Simulation summary

crystal & symmetry & functional & result \\
\hline
ordered RbI0.25Cl0.75 & No. 221 & PBE & mean electronic relative permittivity 2.378; mean linear thermal expansion coefficient at 300 K 51.52 10⁻⁶/K; mean Grüneisen parameter at 300 K 1.941; heat capacity at constant pressure at 300 K 53.80 J/(mol K); entropy at 298.15 K 109.22 J/(mol K); long-wavelength refractive index (mean over directions) 1.542 \\
ordered Mg0.75Zn0.25Se & No. 8 & PBEsol & mean electronic relative permittivity 5.303; mean linear thermal expansion coefficient at 300 K 4.281 10⁻⁶/K; mean Grüneisen parameter at 300 K 0.433; heat capacity at constant pressure at 300 K 46.38 J/(mol K); entropy at 298.15 K 68.92 J/(mol K); long-wavelength refractive index (mean over directions) 2.303 \\
ordered Zn0.5Cd0.5CO3 & No. 148 & PBEsol & mean electronic relative permittivity 3.448; mean linear thermal expansion coefficient at 300 K 9.661 10⁻⁶/K; mean Grüneisen parameter at 300 K 1.247; heat capacity at constant pressure at 300 K 81.00 J/(mol K); entropy at 298.15 K 89.20 J/(mol K); long-wavelength refractive index (mean over directions) 1.857 \\
Ca6As2PI3 & No. 12 & PBEsol & mean electronic relative permittivity 6.470; mean linear thermal expansion coefficient at 300 K 19.43 10⁻⁶/K; mean Grüneisen parameter at 300 K 1.496; heat capacity at constant pressure at 300 K 293.5 J/(mol K); entropy at 298.15 K 463.1 J/(mol K); long-wavelength refractive index (mean over directions) 2.544 \\
YLuP2O8 & No. 119 & PBEsol & mean electronic relative permittivity 3.371; mean linear thermal expansion coefficient at 300 K 4.590 10⁻⁶/K; thermal expansion coefficient across the c axis at 300 K 4.249 10⁻⁶/K; thermal expansion coefficient along the c axis at 300 K 5.271 10⁻⁶/K; mean Grüneisen parameter at 300 K 0.853; heat capacity at constant pressure at 300 K 201.6 J/(mol K) \\
copper aluminum gallium oxide Cu3AlGa2O6 & No. 12 & PBEsol & mean electronic relative permittivity 5.829; mean linear thermal expansion coefficient at 300 K 6.524 10⁻⁶/K; mean Grüneisen parameter at 300 K 1.076; heat capacity at constant pressure at 300 K 228.2 J/(mol K); entropy at 298.15 K 232.9 J/(mol K); long-wavelength refractive index (mean over directions) 2.414 \\